{"formula": "rhombohedral V3Ru4Cu", "sg": "#166", "xc": "r²SCAN", "absorption cross section per particle volume (C_abs/V) for a small sphere immersed in water, 400 to 700 nm [μm²/μm³]": 6.4, "absorption cross section per particle volume (C_abs/V) for a small sphere immersed in water, 700 to 1350 nm [μm²/μm³]": 2.0}
{"formula": "tetragonal YCoP", "sg": "#109", "xc": "r²SCAN", "absorption cross section per particle volume (C_abs/V) for a small sphere immersed in water, 400 to 700 nm [μm²/μm³]": 28, "absorption cross section per particle volume (C_abs/V) for a small sphere immersed in water, 700 to 1350 nm [μm²/μm³]": 5.3}
{"formula": "orthorhombic Mg2Pt4Al3", "sg": "#64", "xc": "r²SCAN", "absorption cross section per particle volume (C_abs/V) for a small sphere immersed in water, 400 to 700 nm [μm²/μm³]": 21, "absorption cross section per particle volume (C_abs/V) for a small sphere immersed in water, 700 to 1350 nm [μm²/μm³]": 3.9}
{"formula": "Cu15Si4-type Li15Ge4", "xc": "r²SCAN", "absorption cross section per particle volume (C_abs/V) for a small sphere immersed in water, 400 to 700 nm [μm²/μm³]": 17, "absorption cross section per particle volume (C_abs/V) for a small sphere immersed in water, 700 to 1350 nm [μm²/μm³]": 5.8}